Calculated properties

Task: estimate the the study of adsorption in HSE06+D4 (starting from r²SCAN's structures) result for the (001) Ba₂CuTaNb₂O₁₀ surface [P4/mmm, no. 123] (slab: large).
Answer: H₂O adsorption energy (HSE06+D4) -0.95 eV, NH₃ adsorption energy (HSE06+D4) -1.38 eV and E_ads(H₂O) − E_ads(NH₃) (HSE06+D4) 0.42 eV